Calculated properties

r2SCAN+rVV10 run on Ba₆Nb₃O₁₈Ru₂Tl [P-3m1] finished: unit cell volume (30 atoms) = 445.2 Å³, volume per atom = 14.84 Å³
r²SCAN run on MnNi₃ScZr [R3m] finished: unit cell volume (hexagonal axes, Z = 3) = 256.5 Å³, volume per atom = 14.25 Å³
r2SCAN+rVV10 run on Sn3Te [P4/mmm] finished: unit cell volume = 117.9 Å³, number of atoms in the cell = 4
r2SCAN+rVV10 run on GaNi₆Zn₈ [R-3] finished: unit cell volume (hexagonal axes, 45 atoms) = 597.1 Å³
r²SCAN run on Ti2TaIr [Ama2] finished: unit cell volume (16 atoms) = 256.8 Å³
GGA-PBEsol run on MoO₈Tl₂W [Immm] finished: unit cell volume = 317.5 Å³, number of formula units Z = 2
GGA-PBEsol run on CsCl-type CdSm [Pm-3m] finished: unit cell volume = 55.43 Å³, number of formula units Z = 1
r²SCAN run on gamma-phosphorus(V) nitride [Imm2] finished: unit cell volume (16 atoms) = 148.9 Å³
EAM (force field) run on Cu₅Pt [P2/m] finished: unit cell volume = 70.68 Å³, number of atoms in the cell = 6
GGA-PBE run on BiLaO₆Ti₂ [R32] finished: unit cell volume (hexagonal axes, 30 atoms) = 372.8 Å³, volume per atom = 12.43 Å³
r²SCAN run on ScNb2Pd [P4mm] finished: unit cell volume (Z = 1) = 73.08 Å³
PET-OMat-S (machine-learned potential) run on pyrite-type GeN₂ finished: unit cell volume = 106.6 Å³, number of atoms in the cell = 12
GGA-PBEsol run on InTi₃ [P4/mmm] finished: unit cell volume (Z = 1) = 70.42 Å³
GGA-PBEsol run on alpha-nickel sulphide [P6₃/mmc] finished: unit cell volume (Z = 2) = 51.00 Å³
GGA-PBEsol run on N₄Sn₃Y [P6₃/mmc] finished: unit cell volume = 229.3 Å³, number of atoms in the cell = 16
GFN1-xTB (tight binding) run on indium mononitride [P6₃/mmc] finished: unit cell volume = 60.77 Å³, number of formula units Z = 2
AM05 run on cubic antiperovskite Ca₃OPb finished: unit cell volume (Z = 1) = 112.1 Å³
r²SCAN run on nickel [Pm-3n] finished: unit cell volume (8 atoms) = 85.96 Å³
GGA-PBE run on ordered Ta₀.₅Nb₀.₅Sb [Imm2] finished: unit cell volume (8 atoms) = 170.6 Å³
r²SCAN run on HgK₄Sb₂ [R-3m] finished: unit cell volume (hexagonal axes, 21 atoms) = 935.5 Å³
HSE run on Co₃Ni₃Pt₂ [R-3m] (remark: doubtful: the cell isn't fully relaxed) finished: unit cell volume (hexagonal axes) = 315.3 Å³, number of atoms in the cell = 24
vdW-DF-cx run on MgY2GeN4 [I-42m] finished: unit cell volume = 243.2 Å³, number of atoms in the cell = 16
DFT-LDA run on mercury monobromide [P6₃mc] finished: unit cell volume (4 atoms) = 115.4 Å³
r²SCAN run on Pt2CuSi4 [R-3m] finished: unit cell volume (hexagonal axes, Z = 3) = 325.5 Å³
r2SCAN+rVV10 run on spinel Al₂HgS₄ finished: unit cell volume = 1088 Å³, number of atoms in the cell = 56, volume per atom = 19.42 Å³
GGA-PBEsol run on Al₆TaW [P4/mmm] finished: unit cell volume = 122.0 Å³, number of formula units Z = 1
PET-OMat-S (machine-learned potential) run on GeMg₂Si [Amm2] finished: unit cell volume = 157.2 Å³, number of formula units Z = 2, volume per atom = 19.65 Å³
r2SCAN+rVV10 run on cesium hexabromotungstate(IV) [Fm-3m] finished: unit cell volume (36 atoms) = 1210 Å³
r²SCAN run on Mg₄PdZn₂ [R-3m] finished: unit cell volume (hexagonal axes, 21 atoms) = 387.7 Å³
GGA-PBEsol run on BaCuMg [P4/nmm] finished: unit cell volume (Z = 2) = 169.7 Å³
r²SCAN run on ordered Zn₀.₂₅Cd₀.₇₅O [Pm-3m] finished: unit cell volume = 98.69 Å³, number of atoms in the cell = 8, volume per atom = 12.34 Å³
rev-vdW-DF2 run on SnTe₄Ti [P3m1] finished: unit cell volume = 179.0 Å³, number of atoms in the cell = 6, volume per atom = 29.83 Å³